Pd2MnAl in P4/mmm
functional: r2SCAN
palladium 4d occupation number per atom: 9.4
DOS-weighted average of E − E_F over occupied Pd 4d states: -3.80 eV
manganese 3d occupation number per atom: 5.5
DOS-weighted average of E − E_F over occupied Mn 3d states: -3.33 eV
aluminum 3p occupation number per atom: 2.4
DOS-weighted average of E − E_F over occupied Al 3p states: -3.83 eV